At the r2SCAN+rVV10 level, La₂MgRu [Cmcm] shows an interband ε2 (0.5 eV) of 76, an interband ε2 (0.75 eV) of 34, an interband ε2 (1 eV) of 29, an interband ε2 (1.25 eV) of 25, an interband ε2 (1.5 eV) of 20 and an interband ε2 (2 eV) of 21.

According to r²SCAN, SrPdZnSi₂ [I4̄m2] has a field gradient Vzz (Si) of 1.02 ×10²¹ V/m² and a field gradient's asymmetry (Si) of 0.05.

At the HSE level, ZnHg₂Te₃ [Cmc2₁] shows a computed band gap of 0.6 eV.

At the GGA-PBEsol level, TlNaBi2Ti4O12 [Amm2] shows a volume of 13 Å³/atom.

According to r²SCAN, Sc2Pt9Ga [P4/mmm] has a formation energy of -0.9 eV/atom.

According to r²SCAN, MnSc₂Se₂S₂ [Cm] has a field gradient Vzz (Mn) of -1.98 ×10²¹ V/m², a field gradient's asymmetry (Mn) of 0.24, a quadrupole coupling size (Mn) of 15.8 MHz and a highest NQR line (Mn) of 4.68 MHz.

At the AM05 level, Ga₃Al₂P₂As₃ [R3m] (remark: doubtful: it includes the strain energy of another functional's geometry) shows a formation energy of -0.4 eV/atom.

According to r²SCAN, UZr₂TaC₄ [R3m] has a shear modulus of 157 GPa and a Young's modulus of 382 GPa.

According to r²SCAN, PdIn [Pm-3m] has a superconducting gap of 0.085 meV, a London penetration depth of 30 nm, a coherence length of 2000 nm, a Sommerfeld coefficient with phonon enhancement of 2.1 mJ/(K² mol of formula units), a states of both spins at Fermi level of 0.31 per eV per atom and a plasma energy of 8.0 eV.

According to r²SCAN, LiBa₂B₅O₁₀ [P2₁/m] (calculated at 600 K) has a frequency below which heat is carried in 100 nm grains (50%) of 70 cm-1 and a frequency below which heat is carried in 100 nm grains (90%) of 790 cm-1.

According to optB86b-vdW, ferroelectric LiNbO₃ [R3c] has an isotropic shear modulus of 65.8 GPa, an isotropic Young's modulus of 166 GPa, an isotropic Poisson's ratio of 0.260, an elastic constant C11 of 202 GPa, an elastic constant C12 of 62.7 GPa and an elastic constant C13 of 69.4 GPa. In the lab, it shows a shear modulus of 68 GPa, a Young's modulus of 170 GPa, a Poisson's ratio of 0.261 (trigonal, single crystal, 298 K, Hill average of single-crystal constants, adiabatic, ultrasonic pulse), a C11 of 203 GPa (single crystal, constant field), a C12 of 53 GPa (trigonal, single crystal, 298 K) and a C13 of 75 GPa (single crystal).

At the r2SCAN+rVV10, against HSE06's band edges level, interstitial O in MgHg2CdS4 [I-42m] shows a defect's donor level, below the conduction-band bottom of 1.20 eV and a defect's deepest level, from the nearer band edge of 0.54 eV.

At the r2SCAN+rVV10 with HSE06 band edges level, Ni₃P (110) [I4̄]/SnS (100) [Pnma] (remark: this method failed a lab check: a barrier's change between two metals on one substrate) shows a hole barrier of 0.76 eV.

At the r²SCAN level, Nb₃P₂ [P4/m] shows a shear modulus of 110 GPa and a Young's modulus of 278 GPa.

At the BLYP level, MgHf₃N₄ [Pm3̄m] shows a volume of 12 Å³/atom.

According to r2SCAN+rVV10, P63/mcm Hf5Ge3(0001) on Fm-3m Au(111) has a work of separation of 3.72 J/m², a shortest distance across of 2.57 Å and a contact potential of -2.12 eV.

According to r²SCAN, the Fe 2p core level of Cu4FeGe2S7 [C2] (reference: LaFePO, in space group 129) has an initial state part of the shift of 0.38 eV.

According to GGA-PBEsol, AlB2As3 [P63mc] has a volume of 16 Å³/atom.

At the r2SCAN-L level, RuSn₂ [I4/mcm] shows a formation energy of -0.1 eV/atom.

At the r²SCAN level, Th₂N₂Se [P3̄m1] shows a density of 9.32 g/cm³, an energy above competing phases of -305 meV/atom and a cohesive energy of 7.00 eV/atom. As measured, Th2N2Se (P-3m1) has a density of 9.43 g/cm³ (Ce2O2S type, X-ray density, X-ray diffraction).

According to PET-OMat-S (machine-learned potential), La₂Co₂AlSi [P4mm] (remark: without LO-TO splitting) has a highest zone-center phonon frequency of 346 cm-1.

At the HSE level, S on P's site in Sr3P4 [Fdd2] (site 16b at 0.09 0.17 0.99) shows a transition level above valence band (+1/0) of 0.64 eV, a transition level below conduction band (+1/0) of 0.85 eV, a transition level above valence band (0/-1) of 0.90 eV and a transition level below conduction band (0/-1) of 0.60 eV.

According to vdW-DF2, Li₂CS₃ [P2₁/m] has a hole mass (harmonic mean over directions) of 1.671 m_e.

At the r2SCAN+rVV10 with HSE06 band edges level, a vacancy on the Sn sublattice (V_Sn) in AgCuZnSnSe₄ [I4̄] (remark: further charges may be stable) shows a unpaired electrons (charge +2) of 0.00, a unpaired electrons (charge +1) of 1 and a unpaired electrons (charge 0) of 0.00.

According to r²SCAN, Tl2HBr3 [C2/c] has a r2SCAN gap without the coupling of 3.00 eV.

According to GGA-PBEsol, NaAg₂InCl₆ [R3] has a shear modulus (Hill average) of 7.81 GPa, a Young's modulus (Hill average) of 21.76 GPa, an elastic constant C11 of 49.20 GPa, an elastic constant C12 of 33.67 GPa and an elastic constant C13 of 26.56 GPa.

At the r²SCAN level, MgRhIn₄ [I4/mcm] shows a colour CIELAB (L*) of 80, a colour CIELAB (a*) of -1, a colour CIELAB (b*) of 0.00 and a colour CIELAB (C*) of 1.

According to r²SCAN, FeNi2Cu [I4/mmm] has a bulk modulus of 197 GPa.

According to r2SCAN+U, Na4FeIn3O8 [R-3m] has a hole mass (in the ab plane) of 2.0 m_e and a hole mass (along c) of 17 m_e.

According to r2SCAN+rVV10, Cs₂ZrCl₆ [Fm3̄m] (calculated at 300 K) has a cubic forces at classical thermal displacements percent of harmonic of 23, a four phonon percent of heat carrying phonons scattering of 16 and a tunnelling percent of conductivity of 18.

According to r2SCAN+U, CoAlF₆ [P1̄] has a hole mass (at 7° from b) of 5.5 m_e, a hole mass (at 6° from [10−1]) of 10 m_e and a hole mass (at 4° from [1−11]) of 30 m_e.

According to r²SCAN, a F interstitial (Fᵢ) in monoclinic HfO₂ [P2₁/c] (remark: F_i(+1) can rearrange into a lower defect; the host may rearrange around F_i(0); F_i can rearrange into a lower defect) has a transition level above valence band (+1/0) of -0.06 eV.